Calculated properties

crystal  space group  case  expt.  method  remark  result
FePd2Se6  C2/m  -  -  r2SCAN+rVV10  -  resistivity times mean free path along worst axis 64.9 ×10⁻¹⁶ Ω m²
monoclinic Nb2O7Sr2  C2/m, monoclinic  holes  -  r2SCAN + spin-orbit coupling  -  Seebeck coefficient at 900 K (doping 1e+18 per cm³) 825 μV/K; Seebeck coefficient at 900 K (doping 1e+19 per cm³) 627 μV/K; Seebeck coefficient at 900 K (doping 1e+20 per cm³) 429 μV/K; Seebeck coefficient at 900 K (doping 1e+21 per cm³) 240 μV/K
orthorhombic C3H3F3NNaO3S  Pnma, orthorhombic  -  -  r2SCAN+rVV10  -  layer thickness between outermost nuclei 8.64 Å; layer strain when freed 0.0 %; layer spacing in the crystal 9.93 Å; shortest contact between layers 2.38 Å
orthorhombic AsTeTi  Immm, orthorhombic  -  -  HSE06 + spin-orbit coupling  -  undoped conductivity over relaxation time (300 K) 34 ×10¹⁸ per Ω m s; undoped conductivity over relaxation time (600 K) 37 ×10¹⁸ per Ω m s; undoped conductivity over relaxation time (900 K) 42 ×10¹⁸ per Ω m s
tetragonal GeLi2PbS4  I-42m, tetragonal  -  -  revPBE  -  formation energy -0.78 eV per atom
half-Heusler BiCePt  -  temperature: 600 K  -  r2SCAN+rVV10  -  cubic forces at classical thermal displacements percent of harmonic 23; four phonon percent of heat carrying phonons scattering 19; tunnelling percent of conductivity 4
orthorhombic Ag7Ga2Sn2Zn  Cmmm, orthorhombic  -  -  r²SCAN  -  electrons per atom (filled shells, Ga 4p) 2.3; band centre from the Fermi level (filled shells, Ga 4p) -3.57 eV; electrons per atom (filled shells, Sn 5s) 1.5; band centre from the Fermi level (filled shells, Sn 5s) -7.23 eV; electrons per atom (filled shells, Sn 5p) 2.8; band centre from the Fermi level (filled shells, Sn 5p) -3.44 eV
2H-CaGe2  -  -  -  r²SCAN  -  colour CIELAB (L*) 74; colour CIELAB (a*) 1; colour CIELAB (b*) -4; colour CIELAB (C*) 4
NbAs  I41md  -2.4% biaxial strain in the (100) plane  -  r²SCAN  -  lowest optical phonon at the zone centre (negative if imaginary) 149.8 cm⁻¹
orthorhombic Au2Te2Y5  Cmce, orthorhombic  -  -  r2SCAN+rVV10  -  magnetisation 0.040 T; spin polarisation at Fermi level -33 %
Zr5Pt2.25Sb0.75  P63/mcm  random alloy  -  r²SCAN  -  formation energy -0.85 eV per atom
rhombohedral ordered Cd0.2Hg0.4Zn0.4Se  R3m, rhombohedral  -  -  PET-OMAD-S (machine-learned potential)  -  lowest optical phonon at the zone centre (negative if imaginary) 19.38 cm⁻¹
cubic BCLi  F-43m, cubic  -  -  r²SCAN  -  calculated band gap 2.12 eV
cubic AlCoMn2  F-43m, cubic  (110) plane strained biaxially by +3%, remaining dimensions unchanged  -  rev-vdW-DF2  -  largest spin moment on one atom 3.272 μB
monoclinic ordered In0.5Ga0.5P0.25As0.75  C2, monoclinic  substitutional Te impurity at the As site (site 1 of 2), substitution level 1/12  -  PET-OMat-S+D3(BJ) (machine-learned potential)  -  substitution energy 0.15 eV
hexagonal Bi2CoZr6  P-62m, hexagonal  -  -  r²SCAN  -  reflectance (450 nm) 44 %; reflectance (550 nm) 50 %; reflectance (633 nm) 53 %; reflectance (650 nm) 52 %
Ruddlesden-Popper F7K3Zn2  -  temperature: 300 K  -  r²SCAN  -  cubic forces at classical thermal displacements percent of harmonic 25; four phonon percent of heat carrying phonons scattering 21; tunnelling percent of conductivity 23
tetragonal Au5Cr2Rh  I4/mmm, tetragonal  -  -  PBEsol  without LO-TO splitting  highest zone-center phonon 208 cm⁻¹
CaLaMnMoO6  Pc  -  -  r2SCAN+U  -  gap slope with pressure -33.2 meV/GPa; calculated gap slope with log volume 4.88 eV; calculated least direct gap slope with log volume 5.00 eV; log moment slope with log volume 0.21; hydrostatic bulk modulus 147 GPa
rock-salt CNb  -  -  electron–phonon coupling constant 0.61, superconducting temperature 11.6 K (NaCl type)  r²SCAN  -  electron phonon coupling lambda 1.00; three lowest branches share of lambda 80 %; superconducting temperature 16 K; superconducting temperature anisotropic 17 K; superconducting temperature by McMillan's formula 17 K; superconducting temperature by Allen and Dynes formula 18 K
orthorhombic ordered Hg0.5Cd0.5Se  Pmn2_1, orthorhombic  -  -  r2SCAN+rVV10  -  field gradient Vzz (Cd) 0.42 ×10²¹ V/m²; field gradient's asymmetry (Cd) 0.57
rhombohedral Mo2Se2TaTe4  R3m, rhombohedral  -  -  r2SCAN+rVV10  -  field gradient Vzz (Ta) -17.7 ×10²¹ V/m²; field gradient's asymmetry (Ta) 0.04; quadrupole coupling size (Ta) 1357 MHz; highest NQR line (Ta) 291 MHz
CuAgAu  P21/m  -  -  r²SCAN  -  reflectance (450 nm) 55 %; reflectance (550 nm) 65 %; reflectance (633 nm) 77 %; reflectance (650 nm) 79 %
CeCuH4  Ama2  at 300 K  -  r²SCAN  -  median free path (heat carriers) 43 nm; median speed (heat carriers) 2.5 km/s; median lifetime (heat carriers) 17 ps
Sn2OIF  P21/m  -  -  r²SCAN  -  formation energy -1.39 eV per atom
rhombohedral Al3SnSr2  R-3m, rhombohedral  -  -  HSE06  doubtful: it includes the strain energy of another functional's geometry  formation energy -0.34 eV per atom
cubic AuBiPd6  Fm-3m, cubic  -  -  r²SCAN  -  electrons per atom (filled shells, Bi 6p) 2.9; band centre from the Fermi level (filled shells, Bi 6p) -4.73 eV
orthorhombic GeHfPdSi  Pmn2_1, orthorhombic  -  -  PBEsol  -  density of states within about 0.2 eV of the Fermi level 0.388 states/eV per atom
SrMgZnSi2  I-4m2  on the lattice of SrAgZnSi2  -  OFR2  -  density of states within about 0.2 eV of the Fermi level 0.205 states/eV per atom
orthorhombic Al4RuY  Pmma, orthorhombic  -  -  r²SCAN  -  colour CIELAB (L*) 78; colour CIELAB (a*) 1; colour CIELAB (b*) 7; colour CIELAB (C*) 7
Sc3Zn3O  Fd-3m  (111) surface, ending in 3 Zn over 3 Sc  -  r²SCAN  -  work function 3.83 eV
monoclinic As2Be  C2/c, monoclinic  temperature: 300 K  -  r²SCAN  -  median free path (heat carriers) 420 nm; median speed (heat carriers) 2.9 km/s; median lifetime (heat carriers) 130 ps